- Pt₂SrBaAs₂ in P3̄m1: r2SCAN+rVV10 atomic volume 24.4 Å³ per atom
- Ni₂NdMgP₂ in P3̄m1: PBEsol+U atomic volume 15.1 Å³ per atom